Computed values

MgNiF6 (R-3, rhombohedral)
functional: r²SCAN+U+rVV10
total spin moment per formula unit: 0.00 μB

CoPd3Ni3 (Imm2)
functional: HSE06
remark: another spin order may be lower
total spin moment per formula unit: 5.81 μB

YCd2InS4 (R-3m, rhombohedral)
functional: HSE06
total spin moment per formula unit: 0.00 μB

Ni5Al (Pmmn, orthorhombic)
functional: r2SCAN
remark: another spin order may be lower
total spin moment per formula unit: 1.91 μB

Mg6Hg2Ti4O7 (P-3m1, trigonal)
functional: r2SCAN
total spin moment per formula unit: 0.00 μB

Mg3BeTe4 (P-43m, cubic)
functional: r2SCAN
total spin moment per formula unit: 0.00 μB

Ba8HfTi7O24 (I4mm, tetragonal)
functional: r²SCANh
total spin moment per formula unit: 0.00 μB

Ca2PtTiO6 (P21/c, monoclinic)
functional: r2SCAN
total spin moment per formula unit: 0.00 μB

Y4MgS7 (Cm, monoclinic)
functional: r²SCAN+rVV10
total spin moment per formula unit: 0.00 μB

CuInHfS3 (Cmcm, orthorhombic)
functional: r2SCAN
total spin moment per formula unit: 0.00 μB

Mg3HgSe4 (I-42m, tetragonal)
functional: r²SCAN+rVV10
total spin moment per formula unit: 0.00 μB

VCr2Pt8 (Immm, orthorhombic)
functional: r2SCAN
remark: other calculations of this phase find no net moment
total spin moment per formula unit: 5.49 μB

MgGa2Te2Se2 (C2, monoclinic)
functional: r²SCAN+rVV10
total spin moment per formula unit: 0.00 μB

CoFeRh4S8 (F-43m, cubic)
functional: r2SCAN
total spin moment per formula unit: 1.00 μB

LiMnPd14S16 (Cm)
functional: r2SCAN
remark: the magnetic order is undecided
total spin moment per formula unit: 4.09 μB

Y4C2I5 (C2/m, monoclinic)
functional: r²SCAN+rVV10
total spin moment per formula unit: 0.00 μB